Sr3Al2Si2 (Immm, #71) by MACE-MPA-0 (machine-learned potential) -> unit cell volume 386.4 Å³, number of formula units Z 2, volume per atom 27.60 Å³
PaNiAg4 (P4/nmm, #129) by r²SCAN -> unit cell volume (24 atoms) 422.4 Å³
paraelectric SbSI by GGA-PBEsol -> volume of the unit cell (Z = 4) 347.6 Å³
Ti4Mo4C5 (Cm, #8) by PET-OMAD-S (machine-learned potential) -> cell volume (26 atoms) 306.5 Å³